First-principles data

At the HSE06 level, Mg2Ga2PN in #74 shows an enthalpy of formation of -0.30 eV/atom.
At the r2SCAN level, Nd2Fe2O3Se2 in #139 shows an enthalpy of formation of -2.21 eV/atom.